Computed values

half-Heusler ZrNiGe (F-43m) | r²SCAN | electron Fröhlich coupling constant: 0.208 | conduction-band polaron binding energy: 7.2 meV | electron polaron mass: 0.75 m₀ | hole Fröhlich coupling constant: 0.228 | E_bind of the hole polaron: 7.9 meV | polaron mass for holes: 0.96 m₀
B2 CoFe (Pm-3m, #221), Ge replacing Co, 1/16 substitution | BEEF-vdW (remark: doubtful: it includes the strain energy of another functional's geometry) | substitution energy E_sub: 0.6 eV
orthorhombic Ag1 Ge1 La4 O1 (Cmcm, #63) | r²SCAN | ε′(633 nm): -2.6 | imaginary part of the dielectric function at 633 nm: 13
BaAl2S4 (I422) | rSCAN (remark: doubtful: it includes the strain energy of another functional's geometry) | enthalpy of formation: -1.7 eV per atom
rhombohedral Ca1 La1 P1 Te1 (R3m, #160) | r2SCAN and r2SCAN+rVV10 | ordinary refractive index: 2.927 | nc: 2.803
orthorhombic H5 Sr1 Ti1 (Pnma, #62) | r2SCAN shifted to the HSE06 gap | theoretical absorption onset relative to the band gap: 0.03 eV | lowest photon energy with direct absorption coefficient α_dir ≥ 10 μm⁻¹: 1.94 eV | ideal solar conversion efficiency of a 0.5 micron thick PV cell without phonon-assisted absorption: 25.0 %
hexagonal Nb1 Pt1 Zn1 (P-6m2, #187) | r²SCAN (remark: without LO-TO splitting) | highest Γ-point phonon frequency: 238 cm-1
coulsellite (Na3CaMg3AlF14) | r²SCAN (remark: without LO-TO splitting) | highest Γ-point phonon frequency: 614 cm-1
TaPd9Ga2 (P4/mmm), Hg substituting for Ga, 1 in 8 | SevenNet-l3i5 (machine-learned potential) | substitution energy E_sub: 1.3 eV
La3AuIn2 (P4/mmm) | r²SCAN | spectral extent of optical hyperbolicity: 0.00 eV | interband ε2 averaged over 800–2500 nm: 34
orthorhombic Al5 Ni1 Zr2 (Pbam, #55) | r²SCAN | ε′(633 nm): 4.7 | imaginary part of the dielectric function at 633 nm: 21
Ca3La4 (I4/mmm), (101) surface, 3.7 Å film | r²SCAN (remark: doubtful: the cells may differ in a second way, such as a distortion that only some of them made, so their differences needn't come from the stated change) | specific surface energy: 0.7 J/m²
Bi2O2(C4O4) (C2/m) | r2SCAN and r2SCAN+rVV10 | highest LO frequency of the IR-active modes: 1626 cm-1
orthorhombic Nb4 Si1 Te4 (Pbam, #55), T = 600 K | r2SCAN+rVV10 (remark: metallic, and in good metals electrons carry most of the heat; the lattice part leaves out scattering by electrons, so may be too high) | phonon thermal conductivity along the a axis: 0.66 W/(m·K) | lattice thermal conductivity along [010]: 0.69 W/(m·K) | lattice thermal conductivity κl in the c direction: 9.8 W/(m·K)
HfSiSe (P4/nmm) | linear response in PBEsol (remark: relaxed again to a c axis 11% shorter than its try's) | electron-phonon coupling parameter λel-ph: 0.16
orthorhombic ordered Sn0.25Si0.25Ge0.5 (Amm2, #38), neutral Sn monovacancy (next to 4 Ge), relative to the pure elements, supercell of 32 atoms | GGA-PBEsol (remark: doubtful: the cell, or its vacuum, may be too small for this result) | defect formation enthalpy ΔHf: 2.2 eV